First-principles data

| Formula | Symmetry | System | Theory | Remark | Result |
|---|---|---|---|---|---|
| DyCuCd | P6̄2m | - | DFT-r2SCAN | - | ε1 at 633 nm 0.48; imaginary dielectric function ε2(633 nm) 14 |
| MgSb₂Te₄ | R3̄m | - | r2SCAN+rVV10 | - | average frequency weighted by the Mg partial VDOS 178 cm-1; average frequency weighted by the Sb partial VDOS 92 cm-1; average frequency weighted by the Te partial VDOS 89 cm-1 |
| CsMgPdCl6 | C2 | - | r2SCAN+rVV10 shifted to the HSE06 gap | - | refractive index n (λ → ∞) 1.85; ion-clamped dielectric constant 3.43; n(589 nm) 1.88; birefringence in the long-wavelength limit 0.088; 589 nm birefringence 0.075; direct absorption edge (α = 1 μm⁻¹) 1.91 eV |
| NiPS | P2₁/c | - | DFT-r2SCAN | - | volume magnetization μ0M 0.22 T; spin polarization of the density of states at the Fermi level -15 % |
| KMnMoO₄F | C2/c | - | DFT-r2SCAN | - | calculated band-gap energy 2.0 eV |
| ScNb₄Fe₅ | P4/mmm | uniaxial [100] strain of +1.2% | DFT-PBEsol | - | net magnetic moment μ 0.3 μB per atom |
| FeSi-type RhSn | - | - | DFT-r2SCAN | without LO-TO splitting | highest Γ-point phonon frequency 209 cm-1 |
| ZrAg₅Ga | P4/mmm | - | optB88-vdW | - | DOS within ~0.2 eV of EF 0.825 states/eV per atom |
| La₄AuAsTe₂ | P2/m | - | r2SCAN+rVV10 | - | volume magnetization μ0M 0.027 T; spin polarization of the density of states at the Fermi level 3 % |
| LaYRuPd | F4̄3m | - | DFT-r2SCAN | - | La 5d electron count per atom (filled states) 2.2; DOS-weighted average of E − EF over occupied La 5d states -2.25 eV; La 4f electron count per atom (filled states) 0.2; DOS-weighted average of E − EF over occupied La 4f states -1.63 eV; Y 4d electron count per atom (filled states) 1.9; DOS-weighted average of E − EF over occupied Y 4d states -1.98 eV |
| Ca₂Pd₃In | R3̄m | - | MACE-MPA-0 (machine-learned potential) | - | bulk elastic modulus 71 GPa |
| InZr₃N₅ | C2/m | - | DFT-r2SCAN | - | formation energy -1.4 eV per atom |
| Ba₄Os₃O₁₂ | R3̄m | - | DFT-r2SCAN | the magnetic order is undecided | net magnetic moment μ 0.0 μB per atom |
| Pm3̄m CoAl(110)/Pm3̄m ScF₃(110) junction | - | - | r2SCAN+rVV10 | this method failed a lab check: work of separation | interface separation energy 0.557 J/m^2 |
| La2NiAuZn | P21/m | - | DFT-r2SCAN | - | ρ × λ (worst axis) 25.6 ×10⁻¹⁶ Ω m² |
| Bi₃InTe₆ | Cmc2₁ | - | r2SCAN+rVV10 | - | inverse volume compressibility 25.4 GPa |